First-principles data

Sb_Mg in cubic RbMgCl3 (substituted fraction x = 1/7) was studied in PBEsol+D3, where its M_tot per cell equals 1 Bohr magnetons and its largest atomic spin magnetic moment equals 0.574 Bohr magnetons.
B_Ge in Sr2GeO4 (P2_1/c, No. 14) (substituted fraction x = 1/4) was studied in DFT (PBEsol), where its M_tot per cell equals 1 Bohr magnetons and its largest atomic spin magnetic moment equals 0.428 Bohr magnetons.
Ba_Lu in LuF3 (lutetium fluoride) (Pm-3m, No. 221) (substituted fraction x = 1/8) was studied in r²SCAN+D3(BJ)-ATM (remark: doubtful), where its M_tot per cell equals 0.986 Bohr magnetons.
Within DFT (LDA), As_S in Mg3S2Se (Immm, No. 71) (substituted fraction x = 1/18) is found to have a M_tot per cell of 1 Bohr magnetons and a largest atomic spin magnetic moment of 0.453 Bohr magnetons.
Within DFT (PBEsol), a neutral Mn vacancy (site 2 of 2) in Rb2Mn3S4 (Ibam) (36-atom cell) (remark: not the ground state; doubtful: it relaxed to a cell whose proportions differ from the given one's by over 8%) is found to have a M_tot per cell of 53 Bohr magnetons and a largest atomic spin magnetic moment of 4.129 Bohr magnetons.
Within DFT (r2SCAN), Ce_La in LaIrH6 (lanthanum iridium hydride) (R-3m, No. 166) (substituted fraction x = 1/4) (remark: doubtful) is found to have a M_tot per cell of 1 Bohr magnetons and a largest atomic spin magnetic moment of 0.983 Bohr magnetons.
Pb substituting for Sc in ScAlO3 perovskite (Pnma) (1 in 8) was studied in DFT (PBEsol), where its M_tot per cell equals 1 Bohr magnetons and its largest atomic spin magnetic moment equals 0.191 Bohr magnetons.
Sb_Te (site 4 of 4) in MgCd2SeTe2 (P3m1, No. 156) (substituted fraction x = 1/12) was studied in DFT (r2SCAN) (remark: doubtful: the moment doesn't fit the electron count, so bands are partly filled on this k-mesh), where its M_tot per cell equals 0.556 Bohr magnetons and its largest atomic spin magnetic moment equals 0.139 Bohr magnetons.
Within r²SCAN+rVV10, Pd_Ge in orthorhombic CuGeO3 (with 25% palladium) (remark: not the ground state; doubtful) is found to have a M_tot per cell of 4 Bohr magnetons.
Within MS-B86bl, Ca_Fe (next to 4 Fe and 4 Ga) in D03 Fe3Ga (substituted fraction x = 1/24) (remark: doubtful) is found to have a M_tot per cell of 52.62 Bohr magnetons.
Vac_K^{0} in K2NaI3 (potassium sodium iodide) (Immm, No. 71) (supercell size: 30 atoms) was studied in TM (remark: doubtful: the moment doesn't fit the electron count, so bands are partly filled on this k-mesh), where its M_tot per cell equals 0.858 Bohr magnetons and its largest atomic spin magnetic moment equals 0.104 Bohr magnetons.
Within DFT (r2SCAN), Vac_Cs^{0} in elpasolite Cs2NaBiCl6 (supercell size: 30 atoms) is found to have a M_tot per cell of 1 Bohr magnetons and a largest atomic spin magnetic moment of 0.063 Bohr magnetons.
Within DFT (PBEsol), In_Ir in IrCo5Ni intermetallic (I4mm, No. 107) (substituted fraction x = 1/5) (remark: doubtful) is found to have a M_tot per cell of 43.31 Bohr magnetons.
A neutral H vacancy (site 1 of 2) in Rb2H2SeO2Cl4 (Cmc21) (44-atom cell) was studied in DFT (LDA), where its M_tot per cell equals 1 Bohr magnetons and its largest atomic spin magnetic moment equals 0.610 Bohr magnetons.
Within hybrid DFT (HSE06), Vac_I^{0} (site 2 of 2) in a sheet of ZrI2 (zirconium iodide) (supercell size: 36 atoms) is found to have a M_tot per cell of 1 Bohr magnetons and a largest atomic spin magnetic moment of 0.129 Bohr magnetons.
P_i^{0} in Ga4Al4N7P (Cm, No. 8) (supercell size: 32 atoms) was studied in hybrid DFT (HSE06) (remark: doubtful), where its M_tot per cell equals 0.333 Bohr magnetons and its largest atomic spin magnetic moment equals 0.095 Bohr magnetons.
Ti substituting for Ba in BaSi2 (P4332) (1 in 8) was studied in DFT (PBEsol), where its M_tot per cell equals 1.945 Bohr magnetons and its largest atomic spin magnetic moment equals 1.068 Bohr magnetons.
Within vdW-DF-cx, Pb_Tl in Na2YTlBr6 (sodium yttrium thallium bromide) (R3, No. 146) (substituted fraction x = 1/4) is found to have a M_tot per cell of 1 Bohr magnetons and a largest atomic spin magnetic moment of 0.779 Bohr magnetons.
Within DFT (r2SCAN), As_Se (next to 3 Ba, 2 Ca and 1 Sr) in Ba2SrCaSe4 (barium strontium calcium selenide) (P2/m, No. 10) (substituted fraction x = 1/24) is found to have a M_tot per cell of 1 Bohr magnetons and a largest atomic spin magnetic moment of 0.595 Bohr magnetons.
Within r²SCAN+D3(BJ), H_i^{0} in Zn2CdTe3 (zinc cadmium telluride) (Cmc2_1, No. 36) (supercell size: 36 atoms) is found to have a M_tot per cell of 1 Bohr magnetons and a largest atomic spin magnetic moment of 0.112 Bohr magnetons.
A neutral O interstitial in Fr2NaFeCl6 (Fm-3m) (30-atom cell) was studied in TASK, where its M_tot per cell equals 17 Bohr magnetons and its largest atomic spin magnetic moment equals 4.146 Bohr magnetons.
Within mBJ, Vac_Sn^{0} in SnSi6 (tin silicide) (C2/m, No. 12) (supercell size: 42 atoms) is found to have a M_tot per cell of 2 Bohr magnetons and a largest atomic spin magnetic moment of 0.227 Bohr magnetons.
Se_Te in USbTe (P4/nmm, No. 129) (substituted fraction x = 1/8) was studied in hybrid DFT (HSE06), where its M_tot per cell equals 21.82 Bohr magnetons and its largest atomic spin magnetic moment equals 2.659 Bohr magnetons.
Bi_Te (site 3 of 7) in HgZn7SeTe7 (Pm, No. 6) (substituted fraction x = 1/14) was studied in DFT (r2SCAN) (remark: doubtful), where its M_tot per cell equals 0.333 Bohr magnetons and its largest atomic spin magnetic moment equals 0.070 Bohr magnetons.